First-principles data

Compound; Space group; Case; Method; Remark; Magnetization M [μB/atom]
LiRh2Zn; Fm-3m, #225; -; r2SCAN; -; 0.09
CaWN3; C2/m, #12; -; r2SCAN; -; 0.00
Mn2TaGa; Fm-3m, #225; -; r2SCAN; -; 1.26
Pb2ScTaO6; R3; -; r2SCAN; -; 0.00
CsTl2F3; P-3m1, #164; -; HSE06; -; 0.00
barium titanate (BaTiO3); I-43m, #217; -; r2SCAN; -; 0.00
K5V3F20; P21/c; -; r²SCAN+rVV10; -; 0.00
TaBeBC; P4/nmm, #129; -; PBE; -; 0.00
Lu2CuTiO6; P2_1/c, #14; -; r²SCAN+U; -; 0.00
KNa3(SO4)2; P-3, #147; -; r2SCAN; -; 0.00
MoMn; Cmmm, #65; (010) facet, film thickness 16.9 Å; PBEsol; doubtful; 0.64
K4OBr2; C2/m; -; r²SCAN+rVV10; -; 0.00
Nb(BF4)F4; P-421m; -; r2SCAN; -; 0.00
Ho2SbTe; P-6m2, #187; -; r²SCAN+rVV10; 4f moments left out; 0.00
AcUO4; P4/mmm, #123; -; r2SCAN; the magnetic order is undecided; 0.17
Lu2TaAlC2; P6_3/mmc, #194; -; r2SCAN; -; 0.00
Cs2K8U5O20; C2/m, #12; -; r²SCAN+rVV10; -; 0.00
K5As2O4(N3)3; P1; -; LDA; -; 0.00
barium telluride (BaTe); P6_3/mmc, #194; -; PBE; -; 0.00
Ti3Fe3Si2B; P-62m, #189; -; PBE; -; 0.00
Zr3Mo2Si3; P6_3/mcm, #193; -; r2SCAN; -; 0.00
La3Mn4As3O4; P4/mmm, #123; -; r²SCAN+rVV10; -; 0.00
Cs2TlSrBr5; P-1, #2; -; r2SCAN; -; 0.00
Hf4ZnP; I422, #97; -; r2SCAN; -; 0.00